Sr2Pd2Ga [Fdd2]; PET-OMat-S (machine-learned potential); unit cell volume: 994.1 Å³; number of atoms in the cell: 40; volume per atom: 24.85 Å³
Ni [#225]; MEAM (force field); unit cell volume (4 atoms): 43.67 Å³
Ga2TeSe [R3m]; DFT (LDA); unit cell volume (hexagonal axes): 313.9 Å³; number of atoms in the cell: 12
Br2ORb4 [#139]; r2SCAN+rVV10; unit cell volume: 494.9 Å³; number of atoms in the cell: 14
Sr2NbRuO6 [C2/m]; DFT-PBE; unit cell volume (Z = 2): 259.6 Å³
cubic GaN; DFT-PBEsol; unit cell volume: 90.92 Å³; number of atoms in the cell: 8
VMn11Ga2Al2 [R-3m]; DFT-r2SCAN; unit cell volume (hexagonal axes): 694.6 Å³; number of atoms in the cell: 48
Ti-Ru-Rh compound Ti3RuRh2 [#123]; MS-B86bl; unit cell volume: 88.20 Å³; number of atoms in the cell: 6
Mo-Pd-Cu-Ag compound MoPd5CuAg [#42]; DFT-r2SCAN; unit cell volume: 473.6 Å³; number of atoms in the cell: 32
elpasolite Cl6Cs2KSc [#225]; DFT-PBE; unit cell volume: 1356 Å³; number of atoms in the cell: 40
In6N5P [Cm]; DFT-PBE; unit cell volume: 421.9 Å³; number of atoms in the cell: 24
potassium copper antimonide (K2CuSb) [#63]; DFT-PBE; unit cell volume (16 atoms): 534.4 Å³; volume per atom: 33.40 Å³